At the r²SCAN with HSE06 band edges level, Ti vacancy in Ti2RhIrAs2 [Pm] (site 1a at 0 0 0) shows a reorganisation energy λ for electron capture by a centre of charge -3 of 0.14 eV and an average vibrational quantum for electron capture by a centre of charge -3 of 28 meV. At the HSE06 level, N on Ga's site in Ga7BN8 [Cm] (site 4b at 0.27 0.25 0.51) (remark: further charges may be stable) shows a reorganisation energy λ for electron capture by a centre of charge +1 of 0.70 eV, an average vibrational quantum for electron capture by a centre of charge +1 of 73 meV and a lower limit of the Huang-Rhys parameter for electron capture at q = +1 of 9.6. According to r²SCAN with HSE06 band edges, Ag on Mg's site in Ag2MgGeS4 [I-4] (remark: further charges may be stable) has a reorganisation energy λ for electron capture by a centre of charge 0 of 0.14 eV and a free-to-bound emission linewidth at 300 K (electron capture in charge state 0) of 0.20 eV.